{"formula": "AgRuTeO6", "sg": "P-31c", "xc": "r²SCAN", "atomic volume [Å3/atom]": 13.0}
{"formula": "iron indium silicide (Fe8In2Si)", "sg": "C2/m", "xc": "r²SCAN", "atomic volume [Å3/atom]": 13.4}
{"formula": "Au3Ag5", "sg": "I-4m2", "xc": "PBEsol", "E_f [eV atom⁻¹]": -0.05}
{"formula": "lithium cerium cobalt fluoride (Li2CeCoF8)", "sg": "Cmmm", "xc": "r²SCAN+U", "μ_0M_s [T]": 0.24}
{"formula": "RhPt8 intermetallic", "sg": "I4/mmm", "xc": "r²SCAN", "d ln M/d ln V": 3.84, "incompressibility K [GPa]": 255}
{"formula": "Pd3Au2Bi intermetallic", "sg": "P-3m1", "xc": "r²SCAN", "mean Pd Bader volume [Å^3]": 16.2, "mean Au Bader volume [Å^3]": 18.6, "mean Bi Bader volume [Å^3]": 19.0}
{"formula": "titanium vanadium antimonide (Ti8VSb2)", "sg": "Immm", "xc": "r²SCAN", "mean Ti Bader volume [Å^3]": 14.3, "mean V Bader volume [Å^3]": 18.6, "mean Sb Bader volume [Å^3]": 30.0}
{"formula": "vanadium nickel phosphide (VNiP)", "sg": "P-62m", "xc": "r²SCAN + SOC", "V orbital moment for magnetization along [210] [μB]": -0.009, "μ_orb of V (spins ∥ b) [μB]": -0.009}
{"formula": "yttrium nickel platinum arsenide (Y2Ni3PtAs4)", "sg": "P-4m2", "xc": "r²SCAN", "small-sphere absorption in water over the 400–700 nm range [μm²/μm³]": 17, "small-sphere absorption in water over the 700–1350 nm range [μm²/μm³]": 6.2}
{"formula": "a-Ga2Si2O7/GaN", "xc": "r²SCAN with hybrid band edges", "remark": "a learned potential made the glass", "hole barrier height [eV]": 1.463}
{"formula": "MnGaSe3", "sg": "Cmc21", "xc": "HSE06", "computed bandgap [eV]": 0.00}
{"formula": "Rb2Pt intermetallic", "sg": "Pn-3m", "xc": "r²SCAN+rVV10", "E_f [eV atom⁻¹]": 0.39}